Simulation summary

PuNp3Na4S8 (R-3m, No. 166) | r2SCAN | calculated Eg (with SOC) 0.27 eV
VLiO2F2 (P21/m, No. 11) | r2SCAN | absolute value of eQV_zz/h at the vanadium nucleus 7.58 MHz | highest ν_NQR(V) 1.48 MHz
Si2SeS3 (Cm, No. 8), Se-on-S antisite defect (Se_S), site 2a at 0.62 0 0.32 | DD-RSH-CAM | trap level Et − Ev (+/0) 0.28 eV | trap depth Ec − Et (+/0) 4.17 eV
Pt5Ag3 (Amm2, No. 38) | PBEsol | enthalpy of formation 0.1 eV atom⁻¹
Au2Cu2Cd2Pd (Pm, No. 6), 2 + 2 superlattice | PBEsol | enthalpy of formation -0.1 eV atom⁻¹
HfTi6Sn4 (R-3m) | r2SCAN | average Hf Bader charge 1.32 e | average Ti Bader charge 0.84 e | average Sn Bader charge -1.59 e
AgHg2GaS4 (I-42m), +1% biaxial strain in the (001) plane | HSE06 | cell parameter a 5.910 angstrom | c-axis length 10.98 angstrom | density ρ 6.124 g cm⁻³ | mean nearest-neighbour distance 2.401 angstrom | distance from mercury to the closest atom in its first coordination shell 2.563 angstrom | distance from Hg to its farthest first-shell neighbor 2.563 angstrom
CaAgW2O8 (P-1) | r2SCAN | E above hull 32 meV/atom | E_coh 5.84 eV atom⁻¹ | density ρ 6.85 g cm⁻³ | heat of formation with spin-orbit effects included -2.198 eV atom⁻¹
AlSr3HO4 (I4/mcm, No. 140), holes | HSE06 + SOC | thermoelectric power (TEP) at 600 K with doping of 1e+18 per cubic centimetre 666 μV/K | thermoelectric power (TEP) at 600 K with doping of 1e+19 per cubic centimetre 469 μV/K | thermoelectric power (TEP) at 600 K with doping of 1e+20 per cubic centimetre 285 μV/K | thermoelectric power (TEP) at 600 K with doping of 1e+21 per cubic centimetre 144 μV/K
Si (001) covered by CoSi2, with segregated Ba | r2SCAN with HSE06 band edges (remark: this method failed its lab check) | barrier height ΦBn 0.30 eV | barrier height ΦBp 0.82 eV
Fm-3m MgS(100) on Fm-3m LiF(100), fit 2 | r2SCAN+rVV10 with HSE06 band edges | VBM of MgS relative to LiF 4.62 eV | CBM of MgS relative to LiF -3.40 eV
Pr2O2Se (praseodymium oxyselenide) (P-3m1, No. 164), (01-11) slab, terminated by O over Pr, from the bulk band edges | r2SCAN (remark: 4f levels left out) | VBM depth below vacuum 5.0 eV